Calculations on Mo4S4SeTe3 (#156) with MACE-MPA-0+D3(BJ) (machine-learned potential) yield a unit cell volume of 241.9 Å³ and a number of formula units Z of 1.
With DFT (PBEsol), we obtain for HfCo4Zn (F-43m) a unit cell volume of 292.4 Å³, a number of atoms in the cell of 24 and a volume per atom of 12.18 Å³.